Formula  Symmetry  Method  Remark  Result
Ti2AlC MAX phase  P63/mmc  OFR2  -  volume of the unit cell (8 atoms) 109.8 Å³; volume per atom 13.72 Å³
rhombohedral Na2Ba6TaBiO12  R-3  LDA  -  unit-cell volume (hexagonal axes) 1080 Å³; number of formula units Z 3
CsCoCrSe3  Cmcm  r²SCAN+rVV10  -  cell volume 605.0 Å³; number of formula units Z 4; volume per atom 25.21 Å³
tetragonal Ag2As  P4/nmm  r2SCAN  -  unit cell volume 112.5 Å³; number of atoms in the cell 6
orthorhombic Na2ZrO3  Fddd  r2SCAN  -  cell volume V (96 atoms) 1180 Å³; volume per atom 12.29 Å³
orthorhombic W2Ru5Cu  Amm2  optB88-vdW  -  cell volume V 225.0 Å³; number of atoms in the cell 16; volume per atom 14.06 Å³
tetragonal PrOCl  P4/nmm  LDA  -  cell volume (6 atoms) 102.5 Å³
Ag2BrI  C2/m  PBE  -  volume of the conventional unit cell 652.0 Å³; number of formula units Z 6
monoclinic Mg2Hg4SeS5  Cm  r2SCAN  -  cell volume 609.4 Å³; number of atoms in the cell 24
HfSiC2  Pmc21  r2SCAN  -  volume of the unit cell (8 atoms) 101.3 Å³
B1 LaS  -  LDA  -  cell volume V 193.9 Å³; number of atoms in the cell 8; volume per atom 24.24 Å³
cubic SnPd2Cu  Fm-3m  PBEsol  -  unit cell volume (16 atoms) 241.7 Å³
MgCdZn4P4  C2/m  PET-OMat-S (machine-learned potential)  -  cell volume V 364.5 Å³; number of atoms in the cell 20
orthorhombic Y3ThCoC3  Imm2  r2SCAN  -  unit cell volume (Z = 2) 296.0 Å³
tetragonal Sc2ZrAlC  P4/mmm  LDA  -  volume of the conventional unit cell 86.98 Å³; number of formula units Z 1
tetragonal AgCoSe2  I-42d  BEEF-vdW  -  cell volume V (16 atoms) 380.4 Å³; volume per atom 23.77 Å³
orthorhombic Cs4Ge(P2Se6)2  Pca21  r²SCAN-L  -  conventional cell volume 2816 Å³; number of formula units Z 4
monoclinic HgTlInPbBr4  Cm  SevenNet-l3i5 (machine-learned potential)  doubtful: it relaxed to a cell whose proportions differ from the given one's by over 8%  cell volume (16 atoms) 631.7 Å³; volume per atom 39.48 Å³
orthorhombic RuIr3O8  Immm  PET-MAD-S 1.6 (machine-learned potential)  -  cell volume 254.0 Å³; number of atoms in the cell 24
quaternary Heusler MnFeCoSi  -  r2SCAN  -  unit cell volume 172.2 Å³; number of atoms in the cell 16
monoclinic CaZnAl  C2/m  r2SCAN  -  conventional cell volume 258.0 Å³; number of atoms in the cell 12
hexagonal Sc2Pb  P63/mmc  SevenNet-l3i5 (machine-learned potential)  -  volume of the unit cell (6 atoms) 145.3 Å³; volume per atom 24.22 Å³
monoclinic Ti2TaNb2O7(PO4)3  P2/c  r2SCAN  -  cell volume V 619.9 Å³; number of formula units Z 2
triclinic Ca12Fe4Al4Zr7TiSi4O48  P1  r²SCAN+U  -  cell volume V 978.4 Å³; number of formula units Z 1
trigonal Mn2Rh3P  P-3m1  r2SCAN  -  unit cell volume 82.20 Å³; number of formula units Z 1
laitakarite (Bi4Se3)  -  r²SCAN+rVV10  -  unit cell volume (hexagonal axes) 645.3 Å³; number of formula units Z 3
rhombohedral NaMoCl6  R-3  r2SCAN  -  conventional cell volume (hexagonal axes) 611.3 Å³; number of formula units Z 3
hexagonal LaPd6Si4  P-6m2  r2SCAN  -  unit-cell volume 173.4 Å³; number of atoms in the cell 11; volume per atom 15.76 Å³
tetragonal Rb2PdH2  I4/mmm  optB86b-vdW  -  unit cell volume 229.9 Å³; number of formula units Z 2
orthorhombic TlPbI3  Cmcm  PBE  -  conventional cell volume (20 atoms) 872.3 Å³
chalcopyrite ZnSnAs2  I-42d  WC  -  conventional cell volume (Z = 4) 400.8 Å³
triclinic Sr7CaNi4  P1  PET-OMat-S (machine-learned potential)  -  unit cell volume 417.8 Å³; number of formula units Z 1; volume per atom 34.81 Å³